crystal & space group & method & remark & result \\
\hline
HfWTiN3 & Imm2 & PET-OMat-S (machine-learned potential) & - & unit cell volume (12 atoms) 127.3 Å³; volume per atom 10.61 Å³ \\
SmAlH6 & R-3m & DFT (PBEsol) & - & unit cell volume (hexagonal axes) 203.7 Å³; number of formula units Z 3 \\
L12 TiIr$_3$ & - & r²SCAN+rVV10 & - & unit cell volume (Z = 1) 56.62 Å³ \\
Pr15YI16O80 & C2 & DFT (r2SCAN) & - & unit cell volume 3322 Å³; number of atoms in the cell 224 \\
CoO (cobaltous oxide) & #194 & PET-OMat-S (machine-learned potential) & doubtful: it relaxed to a cell whose proportions differ from the given one's by over 8% & unit cell volume (Z = 2) 39.65 Å³ \\
Bi2PoS2 & P21/c & r²SCAN+rVV10 & - & unit cell volume (Z = 4) 596.2 Å³; volume per atom 29.81 Å³ \\
GaSi2Te6 & C2/c & r²SCAN+rVV10 & - & unit cell volume 1171 Å³; number of atoms in the cell 36; volume per atom 32.52 Å³ \\
TaV5 & P63/mmc & DFT (r2SCAN) & - & unit cell volume (24 atoms) 342.7 Å³ \\
TaMoCo$_3$Ni$_3$ & #38 & DFT (PBEsol) & - & unit cell volume (16 atoms) 183.2 Å³; volume per atom 11.45 Å³ \\
Ba3BPO7 & P63mc & DFT (PBE) & - & unit cell volume 401.5 Å³; number of formula units Z 2 \\
RuCo$_3$Si$_8$ & #12 & DFT (PBE) & - & unit cell volume (24 atoms) 322.1 Å³ \\
Ca$_4$Cu$_8$SiGeAs$_6$ & #121 & DFT (PBEsol) & - & unit cell volume (40 atoms) 675.0 Å³; volume per atom 16.87 Å³ \\